Calculated properties

Compound, Space group, System, Theory, Remark, Surface energy [J/m2]
(110) Mo2NH2 surface, Fdd2, -, DFT (r2SCAN), perhaps lowered by a distortion, 0.29
Ga3Al, Cmmm, "(021) surface, ending in Ga3Al over Ga3Al", DFT (r2SCAN), -, 0.49
(20-1) Sc2SnO5 surface, C2/c, -, DFT (r2SCAN), -, 0.88
Rh5Sn, C2/m, "(010) surface, 3.9 Å film", PET-OMat-S (machine-learned potential), -, 1.90
(110) CeCr2Al20 surface, Fd-3m, a half layer of CrAl termination above 2 Al, DFT (r2SCAN), -, 1.23
(103) AgZn2BSe4 surface, I-42m, -, DFT (r2SCAN), -, 0.44
(11-20) Sc3MgCu8 surface, P3m1, -, DFT (r2SCAN), -, 1.67
(11-20) Ga2Al2BAs5 surface, R3m, 3.9 Å thick film, PET-OMat-S (machine-learned potential), -, 0.42
FeNi8, I4/mmm, (301) surface, DFT (r2SCAN), -, 2.22
(11-1) Fe8Co2Ga surface, C2/m, -, DFT (r2SCAN), -, 2.53
(101) Ba2YFe3O8 surface, P4/mmm, a half layer of O termination above O and BaFe, r2SCAN+U, -, 1.13
(211) ReTeSe surface, F-43m, -, DFT (r2SCAN), may be polar, 0.80
(10-10) Sr2CdO3 surface, P-3m1, 15.4 Å thick film, MACE-MPA-0 (machine-learned potential), "doubtful: the cells may differ in a second way, such as a distortion that only some of them made, so their differences needn't come from the stated change", 1.17
(100) MgIn2F4 surface, C2/c, In termination above F, DFT (r2SCAN), -, 0.19
Ca2Ge, Pnma, (001) surface, DFT (r2SCAN), -, 0.72
(011) Ca4ZrN4 surface, P-1, -, DFT (r2SCAN), -, 1.16